Computed values

Crystal  Space group  System  Method  Remark  Result
Ni3OF5  P1  -  r2SCAN+U  -  NN Ni–O separation 1.90 Å; NN Ni–F separation 1.97 Å
Ca2ScGaO  P4/mmm  -  DFT (r2SCAN)  -  scandium 3d occupation number per atom 1.7; occupied Sc 3d band centre relative to E_F -1.98 eV; gallium 4s occupation number per atom 1.5; occupied Ga 4s band centre relative to E_F -5.86 eV; gallium 4p occupation number per atom 3.5; occupied Ga 4p band centre relative to E_F -1.27 eV
Ti3S5Te  P31m  -  BEEF-vdW  -  density of states N(E) averaged over approximately E_F ± 0.4 eV 0.347 states/eV per atom
Sc4Ir7Si6  Im-3m  -  DFT (r2SCAN)  metallic, and in good metals electrons carry most of the heat  electronic thermal conductivity from the Wiedemann–Franz law at 300 K 15 W m-1 K-1; bulk/shear modulus ratio 1.66; longitudinal speed of sound 5.80 km/s; sound velocity v_T (shear mode) 3.35 km/s; Debye velocity 3.72 km/s; Debye temperature T_D 447 K; κ_min 1.1 W m-1 K-1
KZnAs  P63/mmc  -  HSE06 with spin–orbit coupling  -  σ/τ at zero doping and T = 600 K 4e-05 ×10¹⁸ per Ω m s; σ/τ at zero doping and T = 900 K 0.0033 ×10¹⁸ per Ω m s
CaAl2Ge2  P-3m1  -  DFT (r2SCAN)  -  lowest ω_opt(Γ) (< 0 if imaginary) 91.82 cm-1
Yb2PdIr3  R-3m  -  DFT (r2SCAN)  doubtful: two programs disagree under PBEsol  density of states N(E) averaged over approximately E_F ± 0.4 eV 0.653 states/eV per atom; mixing energy relative to YbIr2 and YbPd2 in the Fd-3m structure 20.71 meV per atom
KMn3AlO8  Cm  -  r2SCAN+U  -  electron effective mass m_n* (density of states) 13 mₑ; effective conduction band density of states (300 K) 1.2e+21 per cm³; energy difference from the first conduction band to the next with the same spin 0.05 eV; hole effective mass 16 mₑ; m_h* (DOS) 11 mₑ; 300 K effective density of valence-band states N_V 9.1e+20 per cm³
beta-iron disilicide  -  mobile holes (h⁺)  r2SCAN with spin–orbit coupling  The undoped crystal's own electrons and holes change the coefficient by 10 μV/K or more up to 10¹⁹ per cm³ at 900 K, and the second set's often at heavier doping and lower temperature too. Those values hang on the gap, and on giving electrons and holes the same relaxation time. HSE06 gives these bands a gap of 1.60 eV  maximum power factor per unit relaxation time (PF/τ) for Seebeck magnitudes ≥ 100 μV/K at 300 K 9.8 ×10¹⁰ W/(m K² s)
BaInGaF6  P3m1  -  DFT (r2SCAN)  -  highest polar longitudinal optical phonon frequency 524 cm-1
Cu4Al  I4/m  -  DFT (r2SCAN)  -  11 component of the elastic stiffness tensor in Voigt notation 205 GPa; 12 component of the elastic stiffness tensor in Voigt notation 112 GPa; 13 component of the elastic stiffness tensor in Voigt notation 144 GPa; 33 component of the elastic stiffness tensor in Voigt notation 175 GPa; 44 component of the elastic stiffness tensor in Voigt notation 101 GPa; 66 component of the elastic stiffness tensor in Voigt notation 62.5 GPa
Ba4TeSe3  Pmmm  holes  HSE06 with spin–orbit coupling  -  maximum power factor per unit relaxation time (PF/τ) for Seebeck magnitudes ≥ 100 μV/K at 300 K 9.2 ×10¹⁰ W/(m K² s)